Crystal, Space group, Functional, Remark, Result
rhombohedral Cu₃Co₂, No. 166, EAM (force field), -, volume of the conventional unit cell (hexagonal axes) 173.4 Å³; number of formula units Z 3
YRh2B2C, Fmmm, HSE06, -, volume of the conventional unit cell (24 atoms) 290.4 Å³
Sc2(CN2)3, C2/m, r2SCAN, -, volume of the conventional unit cell 240.5 Å³; number of formula units Z 2
trigonal Zn₂CdMgS₄, No. 156, PBEsol, -, volume of the conventional unit cell 170.8 Å³; number of atoms in the cell 8
tetragonal ScLa₃S, No. 129, r2SCAN+rVV10, -, volume of the conventional unit cell (Z = 2) 305.8 Å³; volume per atom 30.58 Å³
trigonal Nb₂C (diniobium carbide), No. 164, PBEsol, -, volume of the conventional unit cell 41.26 Å³; number of atoms in the cell 3; volume per atom 13.75 Å³
Ga2S2Se, I41md, PET-OMat-S (machine-learned potential), -, volume of the conventional unit cell (Z = 4) 518.8 Å³; volume per atom 25.94 Å³
Cu4Bi2O, I4/mmm, r2SCAN+rVV10, -, volume of the conventional unit cell (14 atoms) 222.5 Å³
trirutile cobalt antimonate, -, LAK, -, volume of the conventional unit cell 208.3 Å³; number of atoms in the cell 18
cubic ZnNiCoGe, No. 216, PBEsol, -, volume of the conventional unit cell 184.9 Å³; number of formula units Z 4
VN2F4, P-1, vdW-DF2, -, volume of the conventional unit cell 109.1 Å³; number of formula units Z 1
tetragonal Bi₂Rh₂Cs, No. 139, r2SCAN, -, volume of the conventional unit cell (10 atoms) 294.6 Å³
Pb2SnTiO6, Imm2, PBEsol+U, -, volume of the conventional unit cell (20 atoms) 264.0 Å³; volume per atom 13.20 Å³
zircon-type ScVO4, I41/amd, HSE06, -, volume of the conventional unit cell 281.4 Å³; number of formula units Z 4
Cs3WS4, Pnma, r2SCAN+rVV10, -, volume of the conventional unit cell 1106 Å³; number of formula units Z 4
cubic Ca₃SrO₄, No. 221, HSE06, -, volume of the conventional unit cell 117.7 Å³; number of formula units Z 1
cubic Ti (titanium), No. 229, MACE-MPA-0 (machine-learned potential), -, volume of the conventional unit cell (2 atoms) 33.98 Å³; volume per atom 16.99 Å³
trigonal Sn₂MgO₃, No. 156, PET-OMat-S (machine-learned potential), doubtful: it relaxed to a cell whose proportions differ from the given one's by over 8%, volume of the conventional unit cell 109.8 Å³; number of formula units Z 1
UFe2Ge2, I4/mmm, PBEsol, doubtful, volume of the conventional unit cell 150.4 Å³; number of formula units Z 2; volume per atom 15.04 Å³
ScHfCoZn, P4mm, r2SCAN, -, volume of the conventional unit cell 68.15 Å³; number of atoms in the cell 4
half-Heusler lithium zinc phosphide, -, vdW-DF-cx, -, volume of the conventional unit cell 185.5 Å³; number of atoms in the cell 12; volume per atom 15.46 Å³
rhombohedral AgYOTe, No. 166, r2SCAN, -, volume of the conventional unit cell (hexagonal axes) 501.9 Å³; number of atoms in the cell 24; volume per atom 20.91 Å³
Pr3ScCo8Sb8, P4/mmm, r2SCAN, -, volume of the conventional unit cell 395.4 Å³; number of formula units Z 1
Pd8Ga, I4/mmm, GFN1-xTB (tight binding), -, volume of the conventional unit cell (Z = 2) 277.6 Å³; volume per atom 15.42 Å³